Compound & Space group & Case & Theory & Lattice thermal conductivity (a) [W/(m K)] & Lattice thermal conductivity (b) [W/(m K)] & Lattice thermal conductivity (c) [W/(m K)] \\
\hline
Sr4FeRuO8 & Cmmm & at 300 K & r2SCAN+U & 4.2 & 3.9 & 4.2 \\